Computed values

## Co3Ge (space group P63/mmc)
r²SCAN results
volume of the unit cell (8 atoms): 90.16 Å³

## Th<sub>2</sub>Mo<sub>2</sub>C<sub>3</sub> (space group C2/m, #12)
r²SCAN results
unit-cell volume: 223.4 Å³
number of formula units Z: 2
volume per atom: 15.96 Å³

## 2H delafossite silver aluminium oxide
SevenNet-l3i5 (machine-learned potential) results
unit cell volume: 91.25 Å³
number of formula units Z: 2
volume per atom: 11.41 Å³

## RhRu<sub>6</sub> (space group R-3m, #166)
PBEsol results
unit-cell volume (hexagonal axes, 21 atoms): 281.2 Å³

## BiPSeTe<sub>2</sub> (space group R3m, #160)
optB88-vdW results
cell volume (hexagonal axes): 449.5 Å³
number of atoms in the cell: 15

## nevskite (bismuth monoselenide) (space group P-3m1, #164)
PBE+D3(BJ) results
volume of the unit cell (Z = 6): 349.8 Å³

## IrAgCu<sub>3</sub> (space group Cm, #8)
HSE12s results
conventional cell volume (Z = 2): 136.6 Å³
volume per atom: 13.66 Å³

## Fe2O(PO4) (space group C2/c)
r2SCAN+U results
unit cell volume: 359.7 Å³
number of formula units Z: 4

## In2Ga3As5 (space group R3m)
PBE results
unit cell volume (hexagonal axes, 30 atoms): 783.5 Å³
volume per atom: 26.12 Å³

## LaCo<sub>10</sub>Ga<sub>3</sub> (space group Fmm2, #42)
r²SCAN results
unit-cell volume (Z = 8): 1486 Å³
volume per atom: 13.27 Å³

## Pb<sub>2</sub>FeIF<sub>6</sub> (space group P321, #150)
r2SCAN+U results
unit cell volume (10 atoms): 214.7 Å³
volume per atom: 21.47 Å³

## Zr<sub>2</sub>Ti<sub>2</sub>Se<sub>3</sub>S<sub>5</sub> (space group Cm, #8)
r2SCAN+D3(BJ) results
volume of the unit cell (24 atoms): 527.9 Å³
volume per atom: 22.00 Å³

## two-layer pseudowollastonite (monocalcium silicate) (space group C2/c, #15)
SCAN results
volume of the unit cell (60 atoms): 785.4 Å³

## Bi<sub>2</sub>SeS<sub>2</sub> (space group Pnma, #62)
PET-OMat-S (machine-learned potential) results
unit-cell volume (Z = 4): 548.5 Å³

## Cs<sub>2</sub>Ag<sub>2</sub>ZrS<sub>3</sub>Se (space group P1, #1)
PBEsol results
volume of the conventional unit cell (9 atoms): 257.0 Å³

## MnFeGe<sub>4</sub> (space group I422, #97)
SevenNet-l3i5 (machine-learned potential) results
conventional cell volume: 175.0 Å³
number of formula units Z: 2

## Sc<sub>6</sub>HfNb<sub>5</sub>O<sub>24</sub> (space group P-1, #2)
r²SCAN results
unit cell volume: 850.3 Å³
number of formula units Z: 2

## ScSbSe<sub>2</sub> (space group P2<sub>1</sub>/m, #11)
r2SCAN+rVV10 results
volume of the unit cell: 221.0 Å³
number of formula units Z: 2

## ReMo<sub>3</sub>S<sub>4</sub>Se<sub>4</sub> (space group Pm, #6)
PBE+D3(BJ) results
volume of the unit cell (12 atoms): 220.4 Å³
volume per atom: 18.36 Å³

## bcc elemental tin
GFN1-xTB (tight binding) results
unit-cell volume (2 atoms): 39.16 Å³

## B2 TiRu (space group Pm-3m)
PBEsol results
cell volume: 28.20 Å³
number of atoms in the cell: 2

## Rb<sub>3</sub>NbTeS<sub>3</sub> (space group F-43m, #216)
r2SCAN+rVV10 results
conventional cell volume (128 atoms): 4410 Å³

## wurtsalt ZnZrN2 (space group P3m1)
PBEsol results
cell volume V: 48.26 Å³
number of atoms in the cell: 4
volume per atom: 12.06 Å³

## Cs2Ba3(P2O7)2 (space group P212121)
RPBE results
unit cell volume (92 atoms): 1802 Å³

## SnGe5Si2 (space group Pmm2)
r²SCAN results
cell volume: 187.5 Å³
number of formula units Z: 1

## ordered In<sub>0.6</sub>Ga<sub>0.4</sub>As (space group I-4m2, #119)
PBE results
volume of the unit cell: 544.5 Å³
number of atoms in the cell: 20
volume per atom: 27.22 Å³

## Ba<sub>3</sub>FeNb<sub>2</sub>O<sub>9</sub> (space group P-3m1, #164)
SevenNet-l3i5 (machine-learned potential) results
cell volume (15 atoms): 216.4 Å³
volume per atom: 14.43 Å³

## Ta2Ir3Al3 (space group P-4m2)
PET-OMat-S (machine-learned potential) results
unit cell volume: 123.6 Å³
number of atoms in the cell: 8
volume per atom: 15.45 Å³

## B19 VPt (space group Pmma)
r²SCAN results
volume of the conventional unit cell (Z = 2): 56.63 Å³

## TiMn2 (space group P63/mmc)
PBE results
volume of the unit cell (Z = 4): 151.2 Å³

## silver monochloride (space group P6<sub>3</sub>mc, #186)
PBE+D3 results
remark: doubtful: it relaxed to a cell whose proportions differ from the given one's by over 8%
unit cell volume: 102.9 Å³
number of formula units Z: 2
volume per atom: 25.71 Å³

## Hf<sub>3</sub>PdCoPtAl<sub>3</sub> (space group P-6, #174)
r²SCAN results
unit cell volume (9 atoms): 149.2 Å³